Computed values

r²SCAN run on HfHgF₆ in R3̄, No. 148 finished: ab-plane hole mass = 2.3 m₀, c-axis hole effective mass = 2.3 m₀
r2SCAN+rVV10 run on anti-Ruddlesden-Popper Bi₂Ba₄O finished: magnitude of e²qQ/h at the O site = 3.07 MHz, highest zero-field quadrupole resonance frequency of the O nuclei = 0.922 MHz
r²SCAN run on Bi₂Ti₃Hf₂ in C2/m, No. 12 finished: worst-axis resistivity scaling figure of merit ρ0 × λ = 63.9 ×10⁻¹⁶ Ω m²
SevenNet-l3i5 (machine-learned potential) run on LaRuRhP2 in I-4m2 finished: atomic volume = 17.9 Å³ per atom
r²SCAN run on AlGa₄As₄Sb in R3m, No. 160, neutral antisite Al on the Ga sublattice (Al_Ga) (site 4 of 4), supercell size: 30 atoms, reference: pure elements finished: ΔEf = -0.34 eV
HSE06+D3 run on orthorhombic PdSe2 in Pbca finished: highest Γ-point phonon frequency including LO-TO splitting = 291 cm^-1
r2SCAN+rVV10 run on hexagonal NbN(101̄0) deposited on cubic CaS(100) (remark: this method failed a lab check: work of separation) finished: W_sep = 0.413 J/m2
r2SCAN+rVV10 run on Sb–S glass (43 at.% Sb and 57 at.% S) (remark: a learned potential made the glass; this method failed its lab check; its conductivities tend to be low) finished: Allen–Feldman thermal conductivity κAF at T = 600 K = 0.212 W/m-K
r²SCAN run on RhTeS2 in R-3m finished: reflectance at a wavelength of 450 nm = 46 %, reflectance at a wavelength of 550 nm = 44 %, reflectance at a wavelength of 633 nm = 52 %, reflectance at a wavelength of 650 nm = 52 %
LDA run on Pb₂Co₂Ba in I4/mmm, No. 139 finished: net magnetic moment μ = 0.19 μ_B/atom
r2SCAN+rVV10 run on C₁₆H₁₂CoN₂O₄ in Cc, No. 9 finished: Pugh's ratio B/G = 3.64, longitudinal wave velocity = 4.03 km s⁻¹, transverse acoustic velocity = 1.81 km s⁻¹, Debye sound velocity vD = 2.04 km s⁻¹, Debye temperature (ΘD) = 277 K, κ_min = 0.89 W/m-K
LDA run on BeCdZnSe3 in Imm2, -2.4% uniaxial strain along [010] finished: calculated electronic band gap = 1.28 eV
r²SCAN run on MgTiMoO6 in P42nm finished: formation energy per atom = -2.69 eV per atom
r2SCAN with HSE06 band edges run on Mo₄BiCs₅O₁₆ in C2/c, No. 15, Nb dopant on a Mo site (Nb_Mo), on the 8f position with (x, y, z) = (0.21, 0.31, 0.64) (remark: further charges may be stable) finished: unpaired electron count at charge +2 = 1, unpaired electron count at charge +1 = 0.00, unpaired electron count at charge 0 = 1, unpaired electron count at charge -1 = 0.00
r²SCAN run on NiCo₂Mo in I4̄m2, No. 119 finished: atomic volume = 11.7 Å³ per atom
LDA run on Ag2HgGeS3Se in Cm finished: min. optical phonon freq. at Γ (imag. as negative) = 21.27 cm^-1